{"compound": "Li2Ba3UO6", "space_group": "C2/m", "method": "r²SCAN+U", "total magnetic moment per atom [μ_B/atom]": 0.00}
{"compound": "film of AuSn4 (010) on ZrRu (100)", "method": "r²SCAN+rVV10", "W_sep [J m⁻²]": 3.03, "closest atomic contact across the interface [Å]": 2.75, "work function difference (AuSn4 minus ZrRu) [eV]": 0.271}
{"compound": "ordered GaP0.2As0.8", "space_group": "I-4m2", "system": "(100) slab, 4.0 Å film", "method": "r²SCAN+D3(BJ)", "γ_surf [J m⁻²]": 0.72}
{"compound": "TbAc2InO6", "space_group": "P21/c", "method": "DFT (r2SCAN)", "remark": "4f levels left out", "energy above the convex hull [meV/atom]": 3, "crystallographic density D_x [g/cc]": 8.85, "heat of formation with spin-orbit effects included [eV atom⁻¹]": -3.240}
{"compound": "Li3Ga(BO3)2", "space_group": "P-1", "system": "at 300 K", "method": "DFT (r2SCAN)", "median mean free path Λ of thermal energy carriers [nm]": 42, "median heat-carrier speed [km s⁻¹]": 3.3, "thermal-conductivity-weighted median phonon lifetime [ps]": 8.6}
{"compound": "CdxZn1−xSe (x = 0.886)", "space_group": "F-43m", "system": "random alloy", "method": "r²SCAN+rVV10", "atomic volume [Å³ per atom]": 27.6}
{"compound": "NiCoO3", "space_group": "P-1", "method": "r²SCAN+U shifted to the HSE06 gap", "RI at 589 nm (vibration direction 54° from b)": 3.52, "n (λ = 589 nm, E at 16° to a)": 3.89, "refractive index n for 589 nm light polarised at 5° to the c axis": 4.53}
{"compound": "Sb(0001) on GeO2(0001) (quartz structure)", "method": "r²SCAN+rVV10 with HSE06 band edges", "electron injection barrier [eV]": 0.30}
{"compound": "MgCu2GeSe4", "space_group": "I-4", "method": "DFT-PBEsol", "atomic volume [Å³ per atom]": 22.4}
{"compound": "MgGaAlSeS2Te", "space_group": "P1", "method": "DFT-PBEsol", "static relative permittivity": 9.3}
{"compound": "Li3Sb (111) on Mg2Sn (111)", "method": "r²SCAN+rVV10 with HSE06 band edges", "valence band offset of Li3Sb with respect to Mg2Sn [eV]": -0.609, "conduction band offset of Li3Sb with respect to Mg2Sn [eV]": 0.379}
{"compound": "C-type Y2O3", "system": "B_i", "method": "r²SCAN with HSE06 band edges", "remark": "further charges may be stable", "number of unpaired electrons in the +3 charge state": 0.00, "number of unpaired electrons in the +1 charge state": 0.00, "number of unpaired electrons in the 0 charge state": 1, "number of unpaired electrons in the -1 charge state": 0.00}
{"compound": "Pd3S8", "space_group": "R-3", "method": "DFT (r2SCAN)", "electrical resistivity at 300 K [uOhm cm]": 42.0}
{"compound": "MnFe2CoNi2", "space_group": "Pmmm", "method": "DFT-PBEsol", "spin polarization near the Fermi level [%]": -49.65, "maximum local spin moment [Bohr magnetons]": 3.218}
{"compound": "LaScGa4", "space_group": "P6/mmm", "method": "DFT (r2SCAN)", "wavelength of the reflectance dip [nm]": 440, "reflectance at the dip [%]": 49}
{"compound": "Mo2Ge", "space_group": "P4/nmm", "system": "on the lattice of Ti2Ge", "method": "vdW-DF2", "N(E) within ~0.2 eV of E_F [states/eV per atom]": 0.929}
{"compound": "amorphous Ge-W-Ti-Bi-O (cation ratio Ge:W:Ti:Bi = 64:21:9:6)", "method": "r²SCAN+rVV10", "remark": "a learned potential made the glass", "dens. [g/cc]": 4.355, "elastic modulus (E) [GPa]": 35.9, "mean number of nearest neighbours around a cation": 4.33, "average bond length [Å]": 1.814, "per-atom formation energy [eV atom⁻¹]": -1.94}
{"compound": "LaCuOS", "space_group": "P4/nmm", "system": "(102) slab, top layer CuO, then LaS, from the bulk band edges", "method": "hybrid DFT (HSE06)", "valence band maximum below the vacuum level [eV]": 4.45}
{"compound": "VCrB2", "space_group": "Amm2", "system": "at 2.5 GPa", "method": "HSE12s", "lowest optical-branch frequency at the BZ center (negative for an imaginary mode) [cm^-1]": 291.4}
{"compound": "ScAlO3", "space_group": "P21/m", "system": "+1.5% biaxial strain in the (100) plane", "method": "MACE-MPA-0 (machine-learned potential)", "E_strained − E_unstrained [meV/atom]": 4.113, "direction-averaged in-plane stress σ_ip (positive for tension) [GPa]": 3.576}
{"compound": "CrMnRhZn", "space_group": "F-43m", "method": "DFT (r2SCAN)", "total magnetic moment per atom [μ_B/atom]": 0.06}
{"compound": "Ti4MoFe3", "space_group": "P4/mmm", "method": "DFT (r2SCAN)", "bulk modulus B [GPa]": 197}
{"compound": "HgZn4SSe4", "space_group": "R3m", "system": "-1% biaxial strain in the (10-10) plane", "method": "MACE-MPA-0 (machine-learned potential)", "lowest optical-branch frequency at the BZ center (negative for an imaginary mode) [cm^-1]": 21.90}
{"compound": "LaGa2Al", "space_group": "C2/m", "method": "DFT (r2SCAN)", "La 5d PDOS per atom integrated over occupied states": 2.2, "E_F-referenced center of mass of the occupied La 5d partial DOS [eV]": -2.33, "La 4f PDOS per atom integrated over occupied states": 0.1, "E_F-referenced center of mass of the occupied La 4f partial DOS [eV]": -1.73, "Ga 4s PDOS per atom integrated over occupied states": 1.0, "E_F-referenced center of mass of the occupied Ga 4s partial DOS [eV]": -6.93}